Task: estimate the TM result for PtSnTa4Te12 (space group P-1) (remark: doubtful: it includes the strain energy of another functional's geometry).
Answer: excess enthalpy over a mechanical mixture of C2/m PtTa2Te6 and C2/m SnTa2Te6 9.518 meV/atom